- B19 TiAu [Pmma, orthorhombic], under biaxial strain of +0.5% in the (001) plane: EAM (force field) lowest zone-center optical phonon frequency (negative if imaginary) 50.09 cm⁻¹
- Al₄P₂AsSb [R3m, rhombohedral]: PET-OMAD-S (machine-learned potential) lowest zone-center optical phonon frequency (negative if imaginary) 49.77 cm⁻¹, mean phonon thermal conductivity κ_ph at a temperature of 300 K 20.65 W/m·K, basal-plane (⊥ c) lattice thermal conductivity at T = 300 K 26.22 W/m·K, isotropic average of the lattice thermal conductivity tensor at 300 K in the absence of isotopic disorder 20.77 W/m·K